compound	space group	functional	result
Ni11GaGe6O24	P-3m1	r2SCAN	unit-cell volume (42 atoms) 420.0 Å³; volume per atom 10.00 Å³
Ga₂BeAg₂O₅	No. 160	r2SCAN	unit-cell volume (hexagonal axes) 327.6 Å³; number of atoms in the cell 30; volume per atom 10.92 Å³
ordered PbZr₀.₅Ti₀.₅O₃	No. 123	MACE-MPA-0+D3(BJ) (machine-learned potential)	unit-cell volume 135.3 Å³; number of atoms in the cell 10; volume per atom 13.53 Å³
K₃AsO₄	No. 121	r2SCAN	unit-cell volume 297.6 Å³; number of formula units Z 2